Simulation summary

* B4 F16 K1 Rb3 (#11): r²SCAN unit cell volume 706.1 Å³, number of atoms in the cell 48
* manganese(II) chromite (MnCr2O4) (#109): PET-OMat-S (machine-learned potential) (remark: doubtful) unit cell volume (Z = 4) 318.8 Å³, volume per atom 11.39 Å³
* In4 O4 Si1 (#88): r²SCAN unit cell volume 672.1 Å³, number of atoms in the cell 36
* C3 Mo2 Ta2 (#12): r²SCAN cell volume 166.9 Å³, number of atoms in the cell 14, volume per atom 11.92 Å³
* I1 Sb1 Sr2 (#166): r²SCAN unit cell volume (hexagonal axes, 12 atoms) 483.4 Å³, volume per atom 40.28 Å³
* BaZnBiBr (R-3m): optB88-vdW conventional cell volume (hexagonal axes) 824.7 Å³, number of atoms in the cell 24, volume per atom 34.36 Å³
* C40 CrSi2 (P6222): LDA volume of the conventional unit cell 102.1 Å³, number of atoms in the cell 9
* Cl10 Ru1 Y6 (#2): r2SCAN+rVV10 unit-cell volume 461.0 Å³, number of formula units Z 1
* As2 Cd1 Sn2 (#166): r2SCAN+rVV10 unit cell volume (hexagonal axes, Z = 3) 363.9 Å³, volume per atom 24.26 Å³
* As2 Ba1 Ca1 Li2 (#164): PBE0 volume of the unit cell 141.0 Å³, number of formula units Z 1
* Cu2 Lu1 Mg1 (#123): r²SCAN volume of the conventional unit cell (Z = 1) 69.13 Å³
* F4 Mn1 Zn1 (#30): r2SCAN50 (remark: not the ground state) unit-cell volume (Z = 2) 141.5 Å³
* Au4 Ca1 In2 Sn1 (#166): PET-OMat-S (machine-learned potential) conventional cell volume (hexagonal axes) 531.7 Å³, number of formula units Z 3
* CuAu-ordered GaAlN2: GGA-PBEsol conventional cell volume 43.66 Å³, number of formula units Z 1
* As1 Ni1 Tb1 (#187): r²SCAN unit cell volume 54.81 Å³, number of atoms in the cell 3, volume per atom 18.27 Å³
* Ir1 Mg1 Pt1 Zr1 (#216): r²SCAN volume of the unit cell 269.0 Å³, number of atoms in the cell 16
* Al2 Co1 Ti1 (#123): EAM (force field) cell volume V 61.37 Å³, number of formula units Z 1, volume per atom 15.34 Å³
* Hf3 N8 Si3 (#146): PET-OMat-S (machine-learned potential) unit cell volume (hexagonal axes) 497.5 Å³, number of atoms in the cell 42
* Cl1 Ga1 Ni1 S2 (#160): r2SCAN+rVV10 unit cell volume (hexagonal axes) 290.6 Å³, number of formula units Z 3
* Al1 As2 Ga2 Sb1 (#8): GGA-PBEsol unit cell volume 297.5 Å³, number of formula units Z 2, volume per atom 24.79 Å³
* hexagonal tripotassium bismuthide (#185): r2SCAN+rVV10 conventional cell volume (Z = 6) 1056 Å³, volume per atom 44.01 Å³
* Ni1 Rh2 (#59): r²SCAN unit cell volume (Z = 2) 77.13 Å³
* Nb1 Ti3 (#139): GGA-PBE cell volume V (Z = 2) 140.4 Å³
* Ga1 P1 Se2 Te2 (#1): PET-OMAD-S (machine-learned potential) (remark: doubtful: it relaxed to a cell whose proportions differ from the given one's by over 8%) unit cell volume 166.3 Å³, number of formula units Z 1